DFT (r2SCAN) predicts that Sc8C3OS4 (R-3m) has an absolute reflectance anisotropy between polarizations at 633 nm of 3 points, an imaginary part of the interband dielectric function averaged over 800–2500 nm of 1.3, a ⟨σ_abs⟩/V over the 700–1350 nm band for a small sphere in H₂O of 13.8 μm² per μm³ and a ⟨σ_abs⟩/V over the 400–700 nm band for a small sphere in H₂O of 10.8 μm² per μm³.